When the Fe-Ir compound Fe3Ir (P4/mmm, tetragonal) ((001) plane strained biaxially by +3.6%) is calculated with WC, the density of states N(E) averaged over approximately EF ± 0.2 eV is 0.848 states/eV per atom, the mean Fermi speed is 3.076 10⁵ m/s, the spin polarization near the Fermi level is -9.20 % and the maximum local spin moment is 2.740 μB.
When calcium nickel nitride (CaNiN) (P4/mmm, tetragonal) (+1.6% strain applied along the [001] axis) is calculated with r²SCAN, the density of states N(E) averaged over approximately EF ± 0.2 eV is 0.516 states/eV per atom, the mean Fermi speed is 4.463 10⁵ m/s, the strain energy is 5.559 meV per atom and the uniaxial stress (tension positive) is 7.409 GPa.
When Ba4Pt (P2/m) is calculated with r²SCAN, the density of states N(E) averaged over approximately EF ± 0.2 eV is 0.783 states/eV per atom, the Voigt–Reuss–Hill shear modulus is 4.70 GPa, the polycrystalline Young's modulus (Hill) is 12.36 GPa, the Poisson's ratio νH in the Hill approximation is 0.313, the isotropic aggregate VP is 1.960 km s⁻¹ and the S-wave velocity of the polycrystalline material is 1.022 km s⁻¹.
We ran r²SCAN on titanium vanadium ruthenium nitride (TiV2RuN4) (P-3m1, trigonal) and found that its density of states N(E) averaged over approximately EF ± 0.2 eV is 0.428 states/eV per atom.